Calculated properties

* intermetallic Na$_2$AuBi [Cmcm], temperature: 300: Boltzmann equation in r²SCAN+rVV10 average relative linewidth ⟨Γ/ω⟩ at room temperature from the r2SCAN phonon Boltzmann equation 9.82 %
* SrAg2SiS4 [I222]: Boltzmann equation in r²SCAN average relative linewidth ⟨Γ/ω⟩ at room temperature from the r2SCAN phonon Boltzmann equation 11.40 %